DFT results

| Compound | Space group | Method | Result |
|---|---|---|---|
| K3IrO4 | I4/mmm | r2SCAN | unit cell volume (Z = 2) 280.8 Å³ |
| Y₄Si₅Ge | C2/m | PET-OMAD-S (machine-learned potential) | unit cell volume 394.9 Å³; number of formula units Z 2; volume per atom 19.74 Å³ |
| SmTa3O9 | Pmc21 | r2SCAN | unit cell volume 702.5 Å³; number of formula units Z 4 |
| Al₂NaGeAs | P3m1 | r²SCAN+rVV10 | unit cell volume 107.6 Å³; number of formula units Z 1; volume per atom 21.51 Å³ |
| Zn₂SeS | P4̄m2 | r²SCAN+rVV10 | unit cell volume 83.36 Å³; number of formula units Z 1; volume per atom 20.84 Å³ |
| BaPtSi | P213 | r²SCAN+rVV10 | unit cell volume 293.9 Å³; number of atoms in the cell 12; volume per atom 24.49 Å³ |
| Y₂S₃ | Fddd | MACE-MPA-0 (machine-learned potential) | unit cell volume (Z = 16) 2117 Å³; volume per atom 26.46 Å³ |
| Mo₂W | P3̄m1 | PET-MAD-S 1.6 (machine-learned potential) | unit cell volume 47.67 Å³; number of formula units Z 1 |